Calculated properties

formula & symmetry & case & method & remark & result \\
\hline
Hf(SeO3)2 & P-3 & - & the Bethe-Salpeter equation (on r2SCAN's bands) & - & binding energy of the lowest singlet exciton by the Bethe-Salpeter equation 1.143 eV; height of the first bright exciton above the lowest singlet 0.000 meV; separation of the lowest singlet from the first that isn't dark 0.000 meV; total oscillator strength of the first bright exciton 4.80 per nm³; best-polarised oscillator strength of the first bright exciton 7.2 per nm³; height of the lowest singlet exciton above the lowest triplet 705.3 meV \\
N$_{2}$SSr$_{4}$ & #63 & hole transport & HSE06 + SOC & - & Seebeck coefficient at 300 K (doping 1e+18 per cm³) 549 μV/K; Seebeck coefficient at 300 K (doping 1e+19 per cm³) 352 μV/K; Seebeck coefficient at 300 K (doping 1e+20 per cm³) 166 μV/K; Seebeck coefficient at 300 K (doping 1e+21 per cm³) 54 μV/K \\
AlCa$_{4}$N & #63 & - & r2SCAN+rVV10 & - & states at the Fermi level 0.36 per eV per atom \\
Mn2Zr3Se8 & C2/m & - & r2SCAN+rVV10 shifted to the HSE06 gap & - & refractive index at long wavelengths 3.21; electronic permittivity 10.3; refractive index at 589 nm 3.90; birefringence at long wavelengths 0.156; birefringence at 589 nm 0.455; onset of direct absorption at 1 per μm 1.33 eV \\
GaInS$_{2}$Se$_{2}$Zn & #5 & - & r²SCAN & - & energy above hull 18 meV/atom; cohesive energy 3.33 eV/atom; density 4.59 g/cm³ \\
AlGaInN$_{5}$Sc$_{2}$ & #8 & - & r²SCAN & - & hole mass (harmonic mean over directions) 0.658 m_e; highest zone-centre vibration of the computed cell 702.9 cm⁻¹; energy of mixing from Sc2InAl2N5 and Sc2InGa2N5 in the C2/m structure 1.881 meV/atom \\
MgHg2S3 & Imm2 & S on Hg's site & HSE & further charges may be stable & transition level above valence band (+3/+2) 0.03 eV; transition level below conduction band (+3/+2) 1.51 eV; transition level above valence band (+2/+1) 0.25 eV; transition level below conduction band (+2/+1) 1.29 eV; transition level above valence band (+1/0) 0.78 eV; transition level below conduction band (+1/0) 0.76 eV \\
C$_{7}$H$_{6}$Cl$_{3}$NO$_{3}$ & #19 & - & r2SCAN+rVV10 & - & field gradient Vzz (N) -9.52 ×10²¹ V/m²; field gradient's asymmetry (N) 0.22; quadrupole coupling size (N) 4.70 MHz; highest NQR line (N) 3.79 MHz \\
bismuth trioxide & #14 & negative charge carriers (e⁻) & HSE06 + SOC & - & Seebeck coefficient at 600 K (doping 1e+18 per cm³) -701 μV/K; Seebeck coefficient at 600 K (doping 1e+19 per cm³) -502 μV/K; Seebeck coefficient at 600 K (doping 1e+20 per cm³) -305 μV/K; Seebeck coefficient at 600 K (doping 1e+21 per cm³) -115 μV/K \\
I$_{7}$N$_{2}$NaNd$_{4}$ & #33 & - & r2SCAN+rVV10 & - & electron effective mass 7.40 m_e \\
MoNb$_{2}$Te$_{6}$ & #12 & biaxially strained by +1% in the (100) plane, cell otherwise fixed & r2SCAN+D3(BJ) & doubtful & density of states within about 0.2 eV of the Fermi level 0.293 states/eV per atom \\
bixbyite scandium(III) oxide & - & interstitial titanium (Ti$_{i}$) diffusion, q = +4 & HSE & r2SCAN's barrier changed by -0.44 eV from the smaller supercell to the larger, so it may not be converged in the cell's size; In r2SCAN a form with the displaced host atom further from the guest, or the host further rearranged, lies up to 0.1 eV below the lowest compact form & migration barrier (in all three dimensions) 1.58 eV \\